First-principles data

Calculations on rhombohedral AgHCl$_{2}$ (space group R3m) with r²SCAN+rVV10 yield a volume of the conventional unit cell (hexagonal axes, 12 atoms) of 259.2 Å³.

Calculations on SrCaCrNbO6 (space group Pc) with r²SCAN+U yield a volume of the conventional unit cell (Z = 2) of 238.0 Å³ and a volume per atom of 11.90 Å³.